First-principles data

CoBiS [Pmn21]
functional: rev-vdW-DF2
conventional cell volume (Z = 2): 109.1 Å³
volume per atom: 18.19 Å³

CrTeI [Pmma]
functional: r²SCAN+rVV10
cell volume V (6 atoms): 174.8 Å³

Ta6BSi2 [P-62m]
functional: MACE-MPA-0 (machine-learned potential)
unit cell volume (Z = 1): 135.4 Å³

Cd4Ca4AsP3Cl4 [P-6m2]
functional: PET-OMat-S+D3(BJ) (machine-learned potential)
volume of the conventional unit cell: 432.0 Å³
number of atoms in the cell: 16
volume per atom: 27.00 Å³

Ir2Ge3 [P6_3/mmc]
functional: r2SCAN meta-GGA
unit cell volume: 167.6 Å³
number of formula units Z: 2
volume per atom: 16.76 Å³

InB3As2SbP [Pm]
functional: HSE06 hybrid DFT
unit-cell volume (8 atoms): 150.6 Å³
volume per atom: 18.82 Å³

Co3Cu3Al2 [Amm2]
functional: EAM (force field)
unit-cell volume: 202.7 Å³
number of formula units Z: 2

ScInSe2 [R-3m]
functional: r²SCAN+rVV10
unit cell volume (hexagonal axes, 12 atoms): 300.1 Å³

In4GaSb5 [R3m]
functional: HSE06 hybrid DFT
unit cell volume (hexagonal axes, 30 atoms): 1016 Å³
volume per atom: 33.88 Å³

MnFeOs2 [Ama2]
functional: r2SCAN meta-GGA
cell volume V (16 atoms): 211.0 Å³
volume per atom: 13.19 Å³

cubic Na3Bi
functional: DFT (PBEsol)
volume of the unit cell (16 atoms): 437.9 Å³
volume per atom: 27.37 Å³

La3B2N5 [P2_1/c]
functional: r2SCAN meta-GGA
unit cell volume (Z = 8): 1097 Å³
volume per atom: 13.71 Å³

In2ClBr [P4/mmm]
functional: DFT (PBE)
unit-cell volume (4 atoms): 121.2 Å³

Rb2SnSe2O8 [R-3m]
functional: SevenNet-l3i5 (machine-learned potential)
volume of the unit cell (hexagonal axes, 39 atoms): 663.4 Å³
volume per atom: 17.01 Å³

Sn3PtSe8 [P-3m1]
functional: rev-vdW-DF2
cell volume: 296.2 Å³
number of formula units Z: 1

TcAs2 [Im-3m]
functional: r²SCAN+rVV10
unit cell volume: 685.9 Å³
number of formula units Z: 14

Fr2NaAsI6 [Fm-3m]
functional: r2SCAN meta-GGA
cell volume: 1750 Å³
number of formula units Z: 4
volume per atom: 43.76 Å³

Pt4AgAuIn2 [P4/mmm]
functional: PET-OMat-S (machine-learned potential)
unit-cell volume: 137.5 Å³
number of atoms in the cell: 8
volume per atom: 17.18 Å³

MgAu2Al [P6_3/mmc]
functional: DFT (PBE)
volume of the unit cell (Z = 2): 146.9 Å³
volume per atom: 18.36 Å³

YCo2GeAs [Fmm2]
functional: DFT (PBEsol)
cell volume V (Z = 4): 305.7 Å³

Sr3Au4Zn4 [Immm]
functional: r2SCAN meta-GGA
volume of the unit cell: 514.4 Å³
number of atoms in the cell: 22

MgY2VO6 [P2_1/c]
functional: PBE+U
cell volume V: 229.4 Å³
number of formula units Z: 2

Zr4GaCo [I422]
functional: TM
conventional cell volume: 226.8 Å³
number of formula units Z: 2
volume per atom: 18.90 Å³

Zr3Ru [P4/mmm]
functional: r2SCAN meta-GGA
unit-cell volume: 80.52 Å³
number of formula units Z: 1

NiAl [Cmcm]
functional: r2SCAN meta-GGA
cell volume V (8 atoms): 97.80 Å³

cubic CsSrCl3 [Pm-3m]
functional: r²SCAN+rVV10
cell volume V (5 atoms): 177.8 Å³
volume per atom: 35.57 Å³

Ga2SnO3 [P-1]
functional: r²SCAN+rVV10
volume of the conventional unit cell (Z = 12): 955.4 Å³

hexagonal La2O3 [P-3m1]
functional: DFT (PBEsol)
unit-cell volume: 80.03 Å³
number of formula units Z: 1

Ca5Au2 [C2/c]
functional: r2SCAN meta-GGA
unit cell volume: 887.6 Å³
number of atoms in the cell: 28

Sn3Al [P4/mmm]
functional: DFT (PBEsol)
unit cell volume (Z = 1): 95.55 Å³

Mg2IrZn [Pmmn]
functional: r2SCAN meta-GGA
unit cell volume (8 atoms): 125.1 Å³
volume per atom: 15.64 Å³

AgOs2F12 [P-1]
functional: r²SCAN+rVV10
volume of the unit cell (Z = 1): 206.2 Å³
volume per atom: 13.75 Å³